r2SCAN+rVV10 run on Cr2RuSb6 [I4/mmm] finished: volume of the unit cell = 416.2 Å³, number of formula units Z = 2
GGA-PBEsol run on CdCu3O4 [Pm] finished: volume of the unit cell (Z = 1) = 94.34 Å³
r²SCAN run on TaNb3N4 [C2/m] finished: cell volume V = 172.7 Å³, number of formula units Z = 2
r2SCAN+rVV10 run on thallium bismuth selenide (TlBiSe2) [P3m1] finished: unit-cell volume (Z = 2) = 236.7 Å³, volume per atom = 29.59 Å³
BEEF-vdW run on β-arsenic telluride finished: unit cell volume (hexagonal axes, 15 atoms) = 449.2 Å³, volume per atom = 29.95 Å³
PET-MAD-S 1.6 (machine-learned potential) run on Y2AlAs3 [P-6m2] finished: unit cell volume (Z = 1) = 138.6 Å³
r²SCAN run on ordered Zr0.75Ti0.25O2 [Pc] finished: unit cell volume = 268.3 Å³, number of atoms in the cell = 24
r2SCAN+U run on NaCo2F6 [P312] finished: conventional cell volume (Z = 1) = 113.9 Å³, volume per atom = 12.65 Å³
r2SCAN+U run on LiTiVO4 [Pmn2_1] finished: volume of the conventional unit cell (Z = 2) = 142.5 Å³
rVV10 run on germanium selenide (GeSe) [R-3m] finished: unit cell volume (hexagonal axes, Z = 6) = 303.8 Å³
SOGGA11 run on Ga4Al3P3Sb4 [R3m] finished: volume of the conventional unit cell (hexagonal axes) = 1060 Å³, number of formula units Z = 3, volume per atom = 25.24 Å³
AM05 run on Al3Ga [Pm-3m] finished: conventional cell volume = 64.99 Å³, number of formula units Z = 1, volume per atom = 16.25 Å³